First-principles data

r2SCAN+rVV10 gives C$_{22}$H$_{18}$N$_2$O$_4$ (space group P$\bar{1}$, #2) an electron mass (along a) of 3.0 m_e.

DFT-r2SCAN gives CsLuP$_2$O$_7$ (space group P2$_1$/c, #14) an electron mass (along [10−1]) of 0.47 m_e, an electron mass (along b) of 0.49 m_e and an electron mass (at 6° from [101]) of 0.53 m_e.